First-principles data

C22H20F4I2N4O2 (space group No. 2) by r2SCAN+rVV10 → cell volume V (54 atoms) 557.3 Å³